[DFT-r2SCAN] Ca7La4Ge6 (space group C2/m): distance to the convex hull = 71 meV per atom, cohesive energy (E_coh) = 3.86 eV atom⁻¹, density of states at the Fermi level = 0.21 per eV per atom, bare Sommerfeld coefficient = 8.3 mJ/(mol K²), calculated density = 4.22 g/cm3
[r2SCAN+D4, harmonic, at constant volume] Sb8Se3 (space group #166): isochoric heat capacity at 298 K from r2SCAN harmonic lattice dynamics = 267 J/(mol K)
[DFT-r2SCAN] SrPtO3 (space group Cmcm): S_vib at 50 K = 6.0 J/(mol K), S_vib at 100 K = 24.5 J/(mol K), S_vib at 200 K = 64.0 J/(mol K), S_vib at 298 K = 99.0 J/(mol K), S_vib at 600 K = 174.5 J/(mol K), S_vib at 1000 K = 235.5 J/(mol K)
[DFT-r2SCAN] a-Co89B5P6 (remark: a learned potential made the glass; some cells are partly ordered): vibrational entropy S_vib at 300 K = 3.42 k_B per atom, E_ZPE = 39.9 meV per atom
[DFT-r2SCAN] Pt6Sr2BSb (space group #166): distance to the convex hull = 34 meV per atom, cohesive energy (E_coh) = 5.38 eV atom⁻¹, density of states at the Fermi level = 0.27 per eV per atom, bare Sommerfeld coefficient = 6.3 mJ/(mol K²), calculated density = 12.69 g/cm3, formation energy per atom including spin-orbit coupling = -0.698 eV atom⁻¹
[DFT-r2SCAN] Hf4SnC2Bi (space group #187): distance to the convex hull = 38 meV per atom, cohesive energy (E_coh) = 6.51 eV atom⁻¹, density of states at the Fermi level = 0.38 per eV per atom, bare Sommerfeld coefficient = 7.28 mJ/(mol K²), calculated density = 12.46 g/cm3, formation energy per atom including spin-orbit coupling = -0.729 eV atom⁻¹
[DFT-r2SCAN] Y4NiAl (space group F-43m): distance to the convex hull = 0.0 meV per atom, cohesive energy (E_coh) = 4.44 eV atom⁻¹, density of states at the Fermi level = 1.01 per eV per atom, bare Sommerfeld coefficient = 14.22 mJ/(mol K²), calculated density = 4.84 g/cm3
[PBEsol+DMFT] Ga2RuSc6 (space group #189), (10-10) face, 6.6 Å film: electronic specific heat coefficient = 28.971 mJ/(mol K²)
[DFT-r2SCAN] Zr5Si3P (space group #193): distance to the convex hull = 56 meV per atom, cohesive energy (E_coh) = 6.12 eV atom⁻¹, density of states at the Fermi level = 0.38 per eV per atom, bare Sommerfeld coefficient = 8.10 mJ/(mol K²), calculated density = 5.76 g/cm3
[PBEsol+DMFT] Ga4Ir2Fe (space group #12): electronic specific heat coefficient = 37.646 mJ/(mol K²)
[DFT-r2SCAN] Ni18Bi3AsS16 (space group #139): distance to the convex hull = 17 meV per atom, cohesive energy (E_coh) = 4.12 eV atom⁻¹, density of states at the Fermi level = 0.26 per eV per atom, bare Sommerfeld coefficient = 23.6 mJ/(mol K²), calculated density = 6.73 g/cm3, formation energy per atom including spin-orbit coupling = -0.405 eV atom⁻¹; vs lab value: density = 6.35 g/cm³ (arsenohauchecornite, tetragonal, directly measured, natural mineral)
[DFT-r2SCAN] Zn4CuHf (space group #123): distance to the convex hull = 78 meV per atom, cohesive energy (E_coh) = 2.82 eV atom⁻¹, density of states at the Fermi level = 0.34 per eV per atom, bare Sommerfeld coefficient = 4.86 mJ/(mol K²), calculated density = 9.52 g/cm3, formation energy per atom including spin-orbit coupling = -0.129 eV atom⁻¹